Calculated properties

When Rb2ZnNp3O12 (C2/m) is calculated with r²SCAN+U, the magnetic moment is 1.00 μB per formula unit. When CoPdOTe (#160) is calculated with GGA-PBEsol (remark: another spin order may be lower), the total spin moment is 2.30 μB per formula unit. When orthorhombic ScAlSe₃ (Ama2) is calculated with r²SCAN+rVV10, the magnetic moment is 0.00 μB/formula unit. We ran GGA-PBE on ZrBa$_3$O$_5$ (#123) and found that its net moment is 0.00 μB/formula unit. When D022 GaMn$_3$ is calculated with GGA-PBE, the total spin moment is 1.65 μB/formula unit. We ran GGA-PBE on GaCr$_3$P (#221) (remark: another spin order may be lower) and found that its magnetic moment per formula unit is 7.84 μB. When Heusler InCu$_2$Sc is calculated with r²SCAN, the total spin moment is 0.00 μB per formula unit. We ran HSE12s on Cd$_3$CoFe$_2$Rh$_3$Sc$_3$ (#44) (remark: doubtful: it relaxed to a cell whose proportions differ from the given one's by over 8%; another spin order may be lower) and found that its magnetic moment is 7.01 μB/formula unit.